DFT results

1. Co₄NiPt₄ intermetallic [I4/mmm, No. 139]: r²SCAN bulk modulus 233 GPa
2. Ca₂MgPtAl₃Ge₂ [Amm2, No. 38]: r²SCAN bulk modulus 80 GPa
3. V₆Mo₅Pd intermetallic [Immm, No. 71]: r²SCAN bulk modulus 233 GPa
4. barium strontium oxide (BaSr₂O₃) [P-3m1, No. 164]: r²SCAN bulk modulus 86 GPa
5. HoIrSi3 [I4mm]: r²SCAN bulk modulus 141 GPa
6. Ru2AsP3 [Pm]: r²SCAN bulk modulus 189 GPa
7. Ag₇Cu intermetallic [C2/m, No. 12]: PET-OMAD-S (machine-learned potential) bulk modulus 119 GPa
8. Ba₂CaRh intermetallic [Immm, No. 71]: r2SCAN+rVV10 bulk modulus 15 GPa
9. CsKAs₂F₈ [C2, No. 5]: SevenNet-l3i5 (machine-learned potential) bulk modulus 12 GPa
10. rubidium copper phosphide (RbCu₄P₃) [R-3m, No. 166]: MACE-MPA-0 (machine-learned potential) bulk modulus 59 GPa
11. nickel aluminum silicide (Ni₁₅Al₄Si) [P4/mmm, No. 123]: r²SCAN bulk modulus 209 GPa
12. BaLa₅Sb₂Te₄ [P4/mmm, No. 123]: r2SCAN+rVV10 bulk modulus 54 GPa
13. HfSnS4 [P2/m]: r2SCAN+rVV10 bulk modulus 36 GPa
14. VPd7 [Fm-3m]: PBEsol bulk modulus 200 GPa
15. CaY4Bi5 [Immm]: r2SCAN+rVV10 bulk modulus 54 GPa
16. lithium magnesium phosphide (Li₄MgP₂) [R-3m, No. 166]: MACE-MPA-0 (machine-learned potential) bulk modulus 36 GPa